Simulation summary

Calculations on Ga3AsTeSe2 (space group Cm) with r²SCAN + SOC (remark: The undoped crystal's own electrons and holes change the coefficient by 10 μV/K or more up to 10¹⁸ per cm³ at 600 K and up to 10¹⁹ at 900 K, and the second set's often at heavier doping and lower temperature too. Those values, of which some even have their sign reversed, hang on the gap, and on giving electrons and holes the same relaxation time. r2SCAN usually makes a gap too narrow. HSE06 gives these bands a gap of 0.85 eV) yield a undoped Seebeck coefficient (third, 300 K) of -698 μV/K, a undoped Seebeck coefficient (third, 600 K) of -385 μV/K and a undoped Seebeck coefficient (third, 900 K) of -280 μV/K. Calculations on a random alloy of Zn0.633Cr0.367Te (space group F-43m) with r²SCAN+rVV10 yield a mixing energy of 35.4 meV/atom, an interaction parameter of 0.305 eV per shared site, a net spin moment of 0.73 μB/atom, a density of 5.43 g/cm³ and a volume above Vegard's law of -0.1 %. With r2SCAN, we obtain for Y2Ni2Cu3 (space group C2/m) a width of hyperbolic range of 0.00 eV and a mean interband ε2 from 800 to 2500 nm of 42. Calculations on Tl3AsS4 (space group Pnma) with r²SCAN+rVV10 yield a mean on site force constant (Tl) of 29 N/m, a mean on site force constant (As) of 301 N/m and a mean on site force constant (S) of 103 N/m. Calculations on Ti3MnC4 (space group Cmmm) with r2SCAN yield a bulk modulus of 257 GPa. With r2SCAN, we obtain for Ti5C4O (space group C2/m) a volume of 10.1 Å³ per atom. With r2SCAN, we obtain for CsTlZrF6 (space group P312) an electrons per atom (filled shells, Zr 4d) of 1.5, a band centre from the valence band top (filled shells, Zr 4d) of -3.30 eV, an electrons per atom (filled shells, F 2p) of 5.6 and a band centre from the valence band top (filled shells, F 2p) of -2.25 eV. With r2SCAN, we obtain for Sr3ZnIn3 (space group C2/m) an elastic constant (C46) of 1.7 GPa. With r²SCAN+U, we obtain for manganese tellurite (space group Pnma) a rms displacement at 298 K (Mn, a) of 0.094 Å, a rms displacement at 298 K (Mn, b) of 0.085 Å, a rms displacement at 298 K (Mn, c) of 0.097 Å, a rms displacement at 298 K (Te, a) of 0.074 Å, a rms displacement at 298 K (Te, b) of 0.084 Å and a rms displacement at 298 K (Te, c) of 0.070 Å. Calculations on ScRuSn2 (space group Immm) with r2SCAN yield a volume of 20.0 Å³ per atom. With r2SCAN, we obtain for Y2Ir3PtSi4 (space group P-4m2) a width of hyperbolic range of 0.00 eV and a mean interband ε2 from 800 to 2500 nm of 37. Calculations on a substitutional germanium impurity at the aluminum site in CoNiCuAl (space group F-43m) (1-in-8 replacement) with PBEsol yield a substitution energy of 0.12 eV. Calculations on Sc2MnZrO6 (space group R3) (lattice parameters set to Sc2MnTiO6 values) with HSE06 yield a net magnetic moment of 0.50 μB per atom. Calculations on ordered SrMg0.5Zn2.5 (space group Cmcm) with r2SCAN yield an interband ε2 (0.5 eV) of 123, an interband ε2 (0.75 eV) of 68, an interband ε2 (1 eV) of 42, an interband ε2 (1.25 eV) of 26, an interband ε2 (1.5 eV) of 17 and an interband ε2 (2 eV) of 12. With r²SCAN+rVV10, we obtain for RbAsSe2 (space group C2/c) a bulk modulus of 16 GPa. With r2SCAN, we obtain for MgRh3Ga2 (space group P-3m1) a mean Bader basin volume (Mg) of 4.8 Å³, a mean Bader basin volume (Rh) of 18.1 Å³ and a mean Bader basin volume (Ga) of 11.6 Å³.